DFT results

DFT-r2SCAN gives C1 Ga2 Nb4 in #227 a unit cell volume (Z = 16) of 1699 Å³ and a volume per atom of 15.17 Å³.

r2SCAN+D3(BJ) gives C2H6Zn in #14 a unit cell volume (Z = 4) of 333.4 Å³ and a volume per atom of 9.261 Å³.

DFT-PBEsol predicts that Ag1 Bi4 Pd8 Y3 in #139 has a cell volume V of 633.8 Å³ and a number of atoms in the cell of 32.

DFT-r2SCAN gives Mg2 S5 Se3 Y4 in #160 a unit cell volume (hexagonal axes) of 1090 Å³, a number of formula units Z of 3 and a volume per atom of 25.96 Å³.